First-principles data

Compound; Symmetry; Method; Remark; Result
Ta5CrC3N3; Imm2; PET-OMat-S (machine-learned potential); -; "unit-cell volume (Z = 2) 275.7 Å³; volume per atom 11.49 Å³"
LiBiO2; Ibam; r2SCAN+rVV10; -; "conventional cell volume 447.7 Å³; number of atoms in the cell 32"
Pb2GeSn; P3m1; PBE; -; "volume of the unit cell 147.0 Å³; number of formula units Z 1"
potassium technetium oxide (KTcO3); P2_1/m; SevenNet-l3i5 (machine-learned potential); -; "volume of the unit cell 214.8 Å³; number of formula units Z 2"
Fe-Co-Pd compound Fe5Co2Pd; R3m; HSE06; -; volume of the unit cell (hexagonal axes, Z = 3) 303.9 Å³
Pd-Zn compound Pd5Zn; Cmmm; PET-OMat-S (machine-learned potential); -; "cell volume V 180.8 Å³; number of formula units Z 2; volume per atom 15.06 Å³"
lithium strontium iodide (Li2SrI4); C2/m; r²SCAN; -; "conventional cell volume 554.3 Å³; number of formula units Z 2"
MgZnO2; Pm; SevenNet-0 (machine-learned potential); -; "cell volume V 206.2 Å³; number of formula units Z 4"
La-Nb-Ru compound LaNbRu2; P4/mmm; r²SCAN; -; volume of the unit cell (Z = 1) 75.12 Å³
Ni-Au-Sn compound Ni2AuSn; P4/mmm; LDA; -; "cell volume V 55.61 Å³; number of formula units Z 1"
Ca-Pd-Tl compound CaPdTl; P-62m; r²SCAN; -; volume of the unit cell (9 atoms) 207.9 Å³
Nb-Mo-Rh compound Nb6MoRh; Pmmm; MACE-MPA-0 (machine-learned potential); -; "conventional cell volume (8 atoms) 138.7 Å³; volume per atom 17.33 Å³"
Gd2AsIBr; P3m1; r2SCAN+rVV10; -; "volume of the conventional unit cell 152.3 Å³; number of atoms in the cell 5; volume per atom 30.47 Å³"
Hf2SnSiO8; Cmmm; MACE-MPA-0 (machine-learned potential); -; "cell volume 273.2 Å³; number of formula units Z 2; volume per atom 11.38 Å³"
Ti-Ta-Fe-Rh compound TiTaFeRh; F-43m; MACE-MPA-0 (machine-learned potential); -; unit cell volume (Z = 4) 238.0 Å³
BaS; P63mc; PBEsol; -; "volume of the conventional unit cell (8 atoms) 298.1 Å³; volume per atom 37.26 Å³"
titanium molybdenum nitride (Ti3Mo3N4); P4mm; HSE06; -; unit cell volume (Z = 1) 108.0 Å³
Sn4SiGe3O16; Pmm2; rigid-ion Morse (force field); -; "volume of the conventional unit cell 253.6 Å³; number of formula units Z 1; volume per atom 10.57 Å³"
CaCuAs; P4/nmm; SevenNet-l3i5 (machine-learned potential); -; "cell volume 117.8 Å³; number of atoms in the cell 6; volume per atom 19.64 Å³"
AlTeI; Pnma; r²SCAN; -; "unit cell volume 450.2 Å³; number of formula units Z 4; volume per atom 37.52 Å³"
Bi2S2Se; C2/m; rev-vdW-DF2; -; "unit-cell volume 275.6 Å³; number of atoms in the cell 10; volume per atom 27.56 Å³"
ZnBeTeSe; R3m; r2SCAN+rVV10; -; "conventional cell volume (hexagonal axes) 268.6 Å³; number of formula units Z 3"
potassium thulium sulfide (KTmS2); R-3m; r²SCAN; -; "unit cell volume (hexagonal axes) 303.9 Å³; number of formula units Z 3; volume per atom 25.32 Å³"
NaAuSe2; C2/m; vdW-DF; doubtful: it relaxed to a cell whose proportions differ from the given one's by over 8%; "volume of the unit cell 229.1 Å³; number of formula units Z 2"
Gd-Ni-Rh compound Gd2NiRh; Pmc2_1; r²SCAN; -; "cell volume V (8 atoms) 167.9 Å³; volume per atom 20.99 Å³"
Zn-Ir-Sn compound ZnIr2Sn2; P-3m1; r2SCAN+SOC; -; "cell volume V (5 atoms) 90.41 Å³; volume per atom 18.08 Å³"
GaPO4; Pmc2_1; PBE; -; cell volume V (Z = 2) 116.3 Å³
SiC; Ama2; GFN1-xTB (tight binding); -; unit cell volume (Z = 8) 193.9 Å³
Hf2CN; C2/m; PBE; -; "volume of the unit cell 195.0 Å³; number of formula units Z 4"
Ca-Cd compound CaCd3; Pm-3m; LDA; -; unit cell volume (4 atoms) 91.18 Å³
La-Pt-Ag compound LaPt2Ag3; P6/mmm; BLYP; -; "unit cell volume (6 atoms) 130.4 Å³; volume per atom 21.73 Å³"
nickel iron chloride (Ni2FeCl7); C2/m; r2SCAN+rVV10; -; "volume of the unit cell (Z = 4) 835.2 Å³; volume per atom 20.88 Å³"